Calculated properties

Compound; Symmetry; System; Method; Remark; Formation enthalpy [eV/atom]; observed
GaAl4N2P3; I-4m2; -; TM; -; -0.61; -
tetragonal Ga2Cu2Sr; I4/mmm; -; r²SCAN; -; -0.27; -
monoclinic Sn6SeTe5; C2/m; -; HSE; -; -0.28; -
hexagonal AuRbTe; P6_3/mmc; -; r2SCAN+rVV10; -; -0.74; -
tetragonal GeV2S5; P-4m2; -; r2SCAN+rVV10; -; -0.91; -
trigonal Sn3ZrS4Se4; P3m1; -; SCAN+rVV10; -; -0.69; -
monoclinic PtV2Nb2; Pm; Pm order with 52% unlike pairs; r²SCAN; -; -0.22; -
rhombohedral TiMnO3; R-3c; -; r2SCAN+U; -; -2.76; TiMnO3 (hexagonal, R-3): formation enthalpy -1359 kJ/mol (298 K)
tetragonal Zn4PdPt5; P4/mmm; -; MACE-MPA-0 (machine-learned potential); -; -0.47; -
tetragonal Pt5TiP; P4/mmm; -; MS2; doubtful: it includes the strain energy of another functional's geometry; -0.66; -
Ti2TaSb; P4/mmm; -; r²SCAN; -; -0.35; -
orthorhombic CoCrTa; Imma; -; r²SCAN; -; -0.02; -
Mg2TeSe; R3m; -; r2SCAN+rVV10; -; -1.21; -
Au2Zn3; R-3m; -; HSE; -; -0.19; -
monoclinic SnGeO4; P2/c; -; r2SCAN+rVV10; -; -1.88; -
rhombohedral HfSc2CaO6; R-3; -; r2SCAN+rVV10; -; -3.71; -